Within PBEsol, Co$_{4}$SiGe (Pmc2$_{1}$) (remark: another spin order may be lower) is found to have a total spin moment of 1.10 μB per formula unit.